[r²SCAN] TiSi [P4/mmm, no. 123] (remark: doubtful): mean Fermi velocity = 5.044 10⁵ m/s
[r²SCAN] BaMo3O10 [P21/c, no. 14], neutral vacancy on the O sublattice, 4e site (0.11, 0.15, 0.66), under O-rich conditions: unrelaxed formation energy = 4.62 eV, change of net moment = 0.0 μB
[HSE] La4Zn2In [R-3m], (0001) surface, 8.4 Å film: calculated band gap = 0.00 eV
[r2SCAN+rVV10] C10H12Br4CuN2 [C2/c, no. 15]: mean electron mass = 33.00 m_e
[r²SCAN] Nb2CoSi2 [C2/m, no. 12] (remark: metallic, and in good metals electrons carry most of the heat): bulk over shear modulus = 1.72, longitudinal sound speed = 7.27 km/s, transverse sound speed = 4.16 km/s, mean sound speed = 4.62 km/s, Debye temperature = 569 K, minimum lattice thermal conductivity = 1.5 W/(m K)
[r2SCAN+rVV10] K6Po2O [P-3m1, no. 164]: volume = 33.5 Å³/atom
[r²SCAN] KLa2OsO6 [P21/c, no. 14]: net moment = 0.00 μB/atom
[r2SCAN shifted to the HSE06 gap] Pm2TbYN4 [P2/m, no. 10]: refractive index at long wavelengths = 3.33, electronic permittivity = 11.1, refractive index at 589 nm = 2.80, birefringence at long wavelengths = 0.026, birefringence at 589 nm = 0.017, onset of direct absorption at 1 per μm = 0.93 eV